Calculations on Cd<sub>3</sub>SnAs<sub>2</sub>Te<sub>2</sub> (space group Pmc2<sub>1</sub>) with PBEsol yield a volume of the unit cell of 505.1 Å³, a number of formula units Z of 2 and a volume per atom of 31.57 Å³.
Calculations on FePt<sub>3</sub>Be<sub>2</sub> (space group P4/mmm) with r2SCAN yield a unit cell volume (Z = 1) of 73.20 Å³.
With HSE06, we obtain for CsRbAuCl (space group R3m) a unit cell volume (hexagonal axes) of 529.0 Å³, a number of atoms in the cell of 12 and a volume per atom of 44.08 Å³.
Calculations on Y6Se2S (space group P21/c) with r2SCAN yield a conventional cell volume of 475.4 Å³ and a number of formula units Z of 2.
Calculations on Y<sub>3</sub>Al (space group Pm-3m) with r2SCAN yield a unit cell volume (4 atoms) of 110.2 Å³ and a volume per atom of 27.55 Å³.
Calculations on Hf<sub>5</sub>Fe<sub>2</sub>Cu (space group Cmcm) with r2SCAN yield a unit cell volume (32 atoms) of 571.2 Å³.
Calculations on HfTi<sub>2</sub>Pt<sub>4</sub>Sb<sub>4</sub> (space group Aem2) with HSE06 yield a cell volume V (44 atoms) of 947.0 Å³ and a volume per atom of 21.52 Å³.
Calculations on SrF2 (space group Pnma) with r2SCAN yield a unit-cell volume of 176.0 Å³, a number of atoms in the cell of 12 and a volume per atom of 14.67 Å³.